[DFT (PBEsol)] AgRhRu2 (Pmmm): lowest Γ-point phonon frequency excluding acoustic modes (imaginary reported as negative) = 118.2 cm⁻¹, linear CTE α_avg (300 K) = 8.591 ppm/K, Grüneisen coefficient at a temperature of 300 K = 2.036, Cp at room temperature = 99.56 J/(mol K), entropy at 298.15 K = 134.52 J/(mol K)
[PBEsol+DMFT] Al2BLaRu2 (P4/mmm): electronic heat capacity coefficient = 6.276 mJ/(mol K²)
[r²SCAN+DMFT at 600 K with a fixed double counting] AsTe3V3 (P63/m): smaller of the magnetic-ion shares of the valence and conduction band edge states in DMFT, taken as 0 when no gap exists or a wide band sets it = 0.00 %, electronic heat capacity coefficient by DMFT = 61.6 mJ/(mol K²)
[r2SCAN meta-GGA] Nb2RhTi8 (C2/m): distance to the convex hull = 39 meV per atom, cohesive energy of the solid = 5.21 eV/atom, DOS at EF = 1.01 per eV per atom, unenhanced Sommerfeld coefficient γ = 26.2 mJ/(mol K²), ρ = 6.01 g/cc
[r2SCAN meta-GGA] Ge2La6Ni (P-62m): distance to the convex hull = 34 meV per atom, cohesive energy of the solid = 4.55 eV/atom, DOS at EF = 1.12 per eV per atom, unenhanced Sommerfeld coefficient γ = 23.67 mJ/(mol K²), ρ = 6.78 g/cc
[r2SCAN meta-GGA] BiLuO3 (R3c): CV,m at 50 K = 27.5 J/(mol K), CV,m at 100 K = 55.0 J/(mol K), CV,m at 200 K = 89.5 J/(mol K), CV,m at 298 K = 105.0 J/(mol K), CV,m at 600 K = 119.0 J/(mol K), CV,m at 1000 K = 122.5 J/(mol K)
[PBEsol+DMFT] Al3Co3Ta2 (P4mm): electronic heat capacity coefficient = 18.264 mJ/(mol K²)
[r²SCAN, harmonic] zincblende BeS: ω_upper/ω_lower of the lowest phonon gap (r2SCAN, 1 if none) = 1.33, vibrational zero-point energy at the r²SCAN level = 75.5 meV per atom, vibrational contribution to the entropy at 298 K using the r²SCAN functional = 29.6 J/(mol K) [measured: standard entropy 34 J/(mol K) (298 K)]
[r2SCAN meta-GGA] BaNiS3Zr (Cmcm): distance to the convex hull = 17 meV per atom, cohesive energy of the solid = 5.31 eV/atom, DOS at EF = 0.13 per eV per atom, unenhanced Sommerfeld coefficient γ = 1.80 mJ/(mol K²), ρ = 5.13 g/cc
[r2SCAN meta-GGA] Mn3Sn (Pm-3n): distance to the convex hull = 51 meV per atom, cohesive energy of the solid = 3.24 eV/atom, DOS at EF = 0.63 per eV per atom, unenhanced Sommerfeld coefficient γ = 5.96 mJ/(mol K²), ρ = 7.02 g/cc, spin-orbit-corrected formation energy per atom = -0.004 eV/atom [measured: Mn3Sn (P63/mmc): Sommerfeld coefficient 32.48 mJ/(mol K²) (single crystal, fit over 2-15 K, low-temperature specific heat)]
[PBEsol+DMFT] Co2Sn3 (P-3m1): electronic heat capacity coefficient = 7.530 mJ/(mol K²)
[r²SCAN+U] CrCu2O24P6Ti3 (R3): distance to the convex hull = 13 meV per atom, DOS at EF = 0.30 per eV per atom, unenhanced Sommerfeld coefficient γ = 25.6 mJ/(mol K²), ρ = 3.39 g/cc